Compound	Space group	Functional	Volume of the unit cell [Å³]	Number of atoms in the cell
Pb₅Ge₂Sn₃	Imm2	r2SCAN meta-GGA	717.6	20